According to DFT (r2SCAN), silicon telluride (Si2Te3) (C2/c) has a magnetic moment of 0.00 μB per formula unit.

According to AM05, tetragonal molybdenum dioxide has a magnetic moment of 1.87 μB per formula unit.